DFT results

(110)-oriented ZnScCrS4 surface [Imma], half a layer of Zn termination above S, from the bulk band edges
functional: HSE06
valence band maximum below the vacuum level: 6.33 eV

(010)-oriented CdZn2S3 surface [Cc], CdZnS termination above S, from the bulk band edges
functional: r2SCAN
valence band maximum below the vacuum level: 6.23 eV

(100)-oriented Mg2GeO4 surface [Fd-3m], half a layer of Mg2O4 termination above Ge, from the bulk band edges
functional: r2SCAN
valence band maximum below the vacuum level: 9.16 eV

(201)-oriented alpha-La2S3 surface, La (out of LaS) termination above half a layer of S, S (out of LaS), S, La (out of LaS), S, half a layer of S, S (out of LaS) and 4 La, from the bulk band edges
functional: r2SCAN+rVV10
valence band maximum below the vacuum level: 5.22 eV